First-principles data

PBEsol predicts that the Zr-Pd-Pb compound Zr6PdPb2 (space group #189) has a volume of the conventional unit cell (9 atoms) of 197.3 Å³.

PBEsol predicts that the Co-Al compound Co3Al4 (space group #8) has a volume of the conventional unit cell of 177.5 Å³ and a number of formula units Z of 2.

r²SCAN+U gives aluminum chromium fluoride (AlCrF5) (space group #71) a volume of the conventional unit cell of 167.6 Å³, a number of formula units Z of 2 and a volume per atom of 11.97 Å³.

r2SCAN predicts that SnGe3Si2N8 (space group #6) has a volume of the conventional unit cell of 172.4 Å³ and a number of formula units Z of 1.